Calculations on TiMo3S4Te4 (space group P3m1) with rVV10 yield a volume of the conventional unit cell of 268.8 Å³ and a number of atoms in the cell of 12.

With MACE-MPA-0+D3(BJ) (machine-learned potential), we obtain for In4Se3S (space group R3m) a volume of the conventional unit cell (hexagonal axes) of 706.8 Å³, a number of formula units Z of 3 and a volume per atom of 29.45 Å³.

Calculations on CoPtCu (space group Imm2) with HSE06 yield a volume of the conventional unit cell of 80.98 Å³ and a number of atoms in the cell of 6.

Calculations on magnesium chromite (space group Fd-3m) with PBE (remark: not the ground state) yield a volume of the conventional unit cell of 598.1 Å³, a number of atoms in the cell of 56 and a volume per atom of 10.68 Å³.